Computed values

According to perturbation theory (r2SCAN), KZn4P3 [R-3m] has an optical dielectric constant (AMSET input) of 9.1.
According to perturbation theory (r2SCAN), zinc-blende GaP [F-43m] (temperature: 300, bands: hse06, carriers: holes, doping: 19) has an optical dielectric constant (AMSET input) of 9.4.
At the perturbation theory (r2SCAN) level, Te₈Se [C2] (temperature: 300, bands: hse06, carriers: holes, doping: 19) shows an optical dielectric constant (AMSET input) of 19.0.
At the perturbation theory (r2SCAN) level, GaAgGeS₄ [P1] shows an optical dielectric constant (AMSET input) of 5.5.